Calculated properties

Compound, Space group, Case, Functional, Remark, Result
Tl2Ga4O9, P6_3/mcm, -, r2SCAN+rVV10, -, bulk modulus 195 GPa
Mn3Si3O10, C2/c, -, r2SCAN+U, -, energy above hull 71 meV/atom; density 3.61 g/cm³
Y3Zn3Ge2, Cmcm, -, r2SCAN meta-GGA, -, mean Bader charge (Y) 1.66 e; mean Bader charge (Zn) -0.71 e; mean Bader charge (Ge) -1.43 e
Sr2SnS3Se, Ama2, -, HSE06 hybrid DFT, -, lowest optical phonon at the zone centre (negative if imaginary) 10.73 cm⁻¹
Mg3AuAl3Ge2, P-62m, -, r2SCAN meta-GGA, -, resistivity times mean free path along worst axis 28.2 ×10⁻¹⁶ Ω m²
Na2LiTlI4, Cmmm, "+1% biaxial strain in the (010) plane, other dimensions held", DFT-LDA, -, lowest optical phonon at the zone centre (negative if imaginary) 32.40 cm⁻¹; mean electronic relative permittivity 4.605; long-wavelength refractive index (mean over directions) 2.146
KAgZnCl4, P21/m, -, r2SCAN+rVV10 shifted to the HSE06 gap, -, refractive index at long wavelengths 1.75; electronic permittivity 3.05; refractive index at 589 nm 1.77; birefringence at long wavelengths 0.037; birefringence at 589 nm 0.038; Abbe number 43
Na2HgPdF6, P1, -, r2SCAN meta-GGA, -, energy above hull 47 meV/atom; cohesive energy 3.27 eV/atom; density 5.35 g/cm³; formation energy with spin-orbit coupling -2.070 eV/atom
C10H10HgI2N4, P-1, -, r2SCAN+rVV10, -, electron density of states mass 5.9 m_e; effective density of conduction states at 300 K 3.6e+20 per cm³; distance to the next conduction band 0.05 eV; hole mass 3.1 m_e; hole density of states mass 4.6 m_e; effective density of valence states at 300 K 2.5e+20 per cm³
amorphous MgAl2O4, -, interstitial Li, HSE06 hybrid DFT, this method missed its lab check; a learned potential made the glass; only 2 of 6 sites gave a value, standard deviation over sites of the vertical level above valence band (charge 0 to +1) 0.57 eV
AgCuInGaTe4, I-4, "point defect V_Ag, in the growth that favours it most", r2SCAN+rVV10 with HSE06 band edges, -, formation energy with Fermi level in mid gap -0.06 eV
TaPt6Al, P4/mmm, -, r2SCAN meta-GGA, -, net magnetic moment 0.0 μB per atom
LiRu7Rh4, P-6m2, -, r2SCAN meta-GGA, -, density 11.51 g/cm³; energy above competing phases 41 meV/atom; cohesive energy 5.63 eV/atom; states at Fermi level 0.93 per eV per atom
HgZnTe2, Pmn21, -, r2SCAN+rVV10 and r2SCAN, signs depend on the cell's orientation, piezoelectric stress coefficient (e15) -0.02 C/m²; piezoelectric stress coefficient (e24) 0.09 C/m²; piezoelectric stress coefficient (e31) -0.08 C/m²; piezoelectric stress coefficient (e32) 0.02 C/m²; piezoelectric stress coefficient (e33) 0.05 C/m²
CaLaFeVO6, Pc, -, r2SCAN+U, -, gap slope with pressure -9.7 meV/GPa; calculated gap slope with log volume 1.78 eV; calculated least direct gap slope with log volume 1.70 eV; log moment slope with log volume 0.14; hydrostatic bulk modulus 183 GPa
InAl5P4As2, P3m1, -, HSE06 hybrid DFT, -, calculated band gap 1.2 eV
InAl5P3Sb3, P3m1, -, GGA-PBEsol, -, elastic constant C44 27.23 GPa; Poisson's ratio (Hill average) 0.287; Vickers hardness (empirical estimate) 4.577 GPa; longitudinal speed of sound in a polycrystal 5.122 km/s; transverse speed of sound in a polycrystal 2.798 km/s; elastic Debye temperature 316.5 K
YAsTe, P4/nmm, -, r2SCAN meta-GGA, -, volume 25 Å³ per atom
Sr2AlSiP, P21/m, electrons, HSE06 + spin-orbit coupling, -, Seebeck coefficient at 900 K (doping 1e+18 per cm³) -111 μV/K; Seebeck coefficient at 900 K (doping 1e+19 per cm³) -450 μV/K; Seebeck coefficient at 900 K (doping 1e+20 per cm³) -283 μV/K; Seebeck coefficient at 900 K (doping 1e+21 per cm³) -104 μV/K
Mg3Zn, Cmcm, -, r2SCAN meta-GGA, -, mean Bader basin volume (Mg) 10.6 Å³; mean Bader basin volume (Zn) 44.4 Å³
Mo3VS8, P-6m2, +0.75% biaxial strain in the (0001) plane, MS-B86bl, -, net magnetic moment 0.1 μB per atom
Pt12ZnIn3, P4/mmm, -, r2SCAN meta-GGA, -, mean interband ε2 from 800 to 2500 nm 28
MgWRu2(111) surface, Fm-3m, "top layer half a layer of Mg, then Ru", r2SCAN meta-GGA, -, tensile surface stress averaged over directions 4.3 N/m
MgGa2SiN4, I-42m, -, r2SCAN meta-GGA, -, largest longitudinal e 0.63 C/m²; largest longitudinal d 2.0 pC/N; largest shear d 5.0 pC/N; size of hydrostatic d 0.0 pC/N; largest longitudinal g 24.3 mV m/N; largest thickness coupling k2 1.2 %
SrMg4Al, Pmma, -, r2SCAN meta-GGA, -, quadrupole coupling size (Al) 4.08 MHz; highest NQR line (Al) 1.23 MHz
70TeO2-20WO3-10La2O3 glass (mol%), -, -, r2SCAN+rVV10, a learned potential made the glass, mean Born charge (La) 4.54 e; mean Born charge (O) -2.15 e; mean Born charge (Te) 4.20 e; mean Born charge (W) 5.46 e
AlTa3O9, P-6c2, -, derived from G₀W₀@HSE06, -, widening of HSE06's gap by G0W0 1.39 eV
Ho2O2S, P-3m1, -, r2SCAN meta-GGA, -, elastic constant (C11) 228 GPa; elastic constant (C12) 98.8 GPa; elastic constant (C13) 83.4 GPa; elastic constant (C33) 223 GPa; elastic constant (C44) 87.1 GPa; elastic constant (C14) 5.5 GPa
Mg2Al2S5, P-3m1, p-type transport, HSE06 + spin-orbit coupling, -, highest power factor over relaxation time (300 K) 8.9 ×10¹⁰ W/(m K² s); highest power factor over relaxation time (600 K) 19 ×10¹⁰ W/(m K² s); highest power factor over relaxation time (900 K) 30 ×10¹⁰ W/(m K² s)
Hf3Nb3Ir2, Pmm2, -, r2SCAN meta-GGA, -, elastic Debye temperature 290.6 K
Ga4Al5Sb9, C2, point defect H_i, "r2SCAN+rVV10, against HSE06's band edges", -, "defect's donor level, below the conduction-band bottom 1.05 eV; defect's acceptor level, above the valence-band top 0.43 eV; defect's deepest level, from the nearer band edge 0.43 eV; formation energy of interstitial H⁺ at the valence-band top 1.50 eV"
Cu6NbVTe8, P-42m, "point defect Mg_Cu, site 2f at 0.5 0 0.5, in the growth that favours it most", r2SCAN+rVV10 with HSE06 band edges, -, formation energy with Fermi level in mid gap 1.21 eV